Simulation summary

PbGdAgTe3 [#11]; r2SCAN+rVV10; mean Bader effective charge QB of Ag 0.04 e; mean Bader effective charge QB of Pb 0.88 e; mean Bader effective charge QB of Gd 1.72 e; mean Bader effective charge QB of Te -0.88 e
NbNi2Te2Se [#11]; r2SCAN+rVV10; mean Bader effective charge QB of Ni -0.05 e; mean Bader effective charge QB of Nb 1.34 e; mean Bader effective charge QB of Te -0.31 e; mean Bader effective charge QB of Se -0.63 e
Sr3Au4P2 [C2/m]; r2SCAN; mean Bader effective charge QB of Sr 1.48 e; mean Bader effective charge QB of Au -0.71 e; mean Bader effective charge QB of P -0.80 e
Y4MgAu [F-43m]; r2SCAN; mean Bader effective charge QB of Y 1.04 e; mean Bader effective charge QB of Mg -1.13 e; mean Bader effective charge QB of Au -2.76 e
CrO(SeO4) [#2]; r2SCAN; mean Bader effective charge QB of Cr 2.12 e; mean Bader effective charge QB of Se 3.00 e; mean Bader effective charge QB of O -1.02 e
Na2InPuBr8 [P2/m]; r2SCAN+U; mean Bader effective charge QB of Na 0.88 e; mean Bader effective charge QB of In 1.55 e; mean Bader effective charge QB of Pu 1.97 e; mean Bader effective charge QB of Br -0.66 e
AuSb(PO4)2 [C2/m]; r2SCAN; mean Bader effective charge QB of Au 0.61 e; mean Bader effective charge QB of Sb 3.29 e; mean Bader effective charge QB of P 3.90 e; mean Bader effective charge QB of O -1.46 e
BaAu2GeTe2Se2 [#5]; r2SCAN+rVV10; mean Bader effective charge QB of Ba 1.50 e; mean Bader effective charge QB of Au -0.15 e; mean Bader effective charge QB of Ge 0.71 e; mean Bader effective charge QB of Te -0.32 e; mean Bader effective charge QB of Se -0.64 e